| formula | space group | theory | full-matrix-element hole mobility [cm2/V·s] |
|---|---|---|---|
| ZnAs2 | P21/c | full matrix elements in PBEsol, on HSE06's bands | 160 |
| Ag$_2$HgSiSe$_3$S | No. 8 | full matrix elements in PBEsol, on HSE06's bands | 28 |